{"formula": "LaGaSi", "sg": "P3m1, no. 156", "xc": "r²SCAN", "single-crystal elastic constant C11 [GPa]": 169, "single-crystal elastic constant C12 [GPa]": 41.8, "single-crystal elastic constant C13 [GPa]": 46.3, "single-crystal elastic constant C33 [GPa]": 88.0, "single-crystal elastic constant C44 [GPa]": 70.0, "single-crystal elastic constant C14 [GPa]": -12.2}
{"formula": "Tl2SCl6", "sg": "Immm, no. 71", "case": "using the K2SCl6 cell parameters", "xc": "HSE06", "lowest Γ-point phonon frequency excluding acoustic modes (imaginary reported as negative) [cm-1]": 27.24}
{"formula": "Y2IrCo", "sg": "P4/mmm", "xc": "PET-OMat-S (machine-learned potential)", "V/N [Å^3/atom]": 19.6}
{"formula": "Zr5Ru4Ag", "sg": "P4/mmm", "xc": "r²SCAN", "V/N [Å^3/atom]": 17.9}
{"formula": "Na6Be3(BO3)4", "sg": "R3c, no. 161", "xc": "r2SCAN, of the electrons alone, at long wavelengths", "birefringence": 0.018, "optical index n": 1.509}
{"formula": "ordered Sc0.5In0.5N", "sg": "P3m1, no. 156", "xc": "PBEsol", "remark": "without LO-TO splitting", "ω_max(Γ) [cm-1]": 560}
{"formula": "Si (100) covered by RbHoSe2 (10-11)", "xc": "r2SCAN+rVV10", "ideal work of separation (W_sep) [J m⁻²]": 0.912, "d_min (film–substrate) [angstrom]": 2.30, "interface dipole potential step ΔV [eV]": -1.93}
{"formula": "Ni4Pt5Zn", "sg": "P4/mmm, no. 123", "xc": "r²SCAN", "nearest-neighbour Ni–Pt distance [angstrom]": 2.62, "nearest-neighbour Pt–Zn distance [angstrom]": 2.68}
{"formula": "NiAs-type niobium monosulfide", "case": "+2% uniaxial strain parallel to [1-100]", "xc": "optB88-vdW", "remark": "without LO-TO splitting", "ω_max(Γ) [cm-1]": 369}
{"formula": "V2H", "sg": "C2/m", "xc": "r²SCAN", "V_zz(V) [×10²¹ V/m²]": 0.38, "EFG asymmetry parameter η at the V site": 0.12, "V NQCC (absolute value) [MHz]": 0.482, "highest pure quadrupole resonance frequency of vanadium [MHz]": 0.103, "V_zz(H) [×10²¹ V/m²]": 1.22, "EFG asymmetry parameter η at the H site": 0.01}
{"formula": "YSc6S8", "sg": "Fm-3m, no. 225", "xc": "r²SCAN", "plasma frequency ω_p [eV]": 4.41, "rms Fermi velocity ⟨v_F²⟩^(1/2) [×10⁵ m/s]": 6.04, "figure of merit ρ_0λ [×10⁻¹⁶ Ω m²]": 16.2}
{"formula": "SrSi6N8", "sg": "Imm2, no. 44", "case": "v_N center, 4c site (0.21, 0, 0.56)", "xc": "r2SCAN with HSE06 band edges", "remark": "further charges may be stable", "ZPL position for hole capture by a center of charge 0 [eV]": 3.42, "relaxation energy for hole capture in charge state 0 [eV]": 0.77, "average phonon energy for hole capture in charge state 0 [meV]": 82, "lower-bound Huang-Rhys factor for capture of a hole by the defect with charge 0": 9.5, "classical NMP hole-capture barrier (initial charge state 0) [eV]": 2.28, "E_em (radiative h⁺ capture, initial charge 0) [eV]": 2.65}